Calculations on Zn2GaSn [I-42d] with r2SCAN yield a density of states at the Fermi energy including spin-orbit interaction of 0.32 per eV per atom.
With PET-OMAD-S+D3(BJ) (machine-learned potential), we obtain for epsilon-indium(II) selenide [No. 187] (under +3.38% shear between [1-100] and [0001]) a frequency of the lowest Γ-point optical mode (negative values denote imaginary frequencies) of 20.22 cm^-1.
With r2SCAN+U, we obtain for triclinic ZnFeP2O7 [No. 2] (300 K) a cutoff frequency for 50% of the phonon heat transport of 77 cm^-1 and a cutoff frequency for 90% of the phonon heat transport of 242 cm^-1.
Calculations on orthorhombic Ba2FeS3 (barium iron sulfide) [No. 62] with r2SCAN+rVV10 yield a NN Fe–S separation of 2.30 Å and a NN Ba–S separation of 3.13 Å.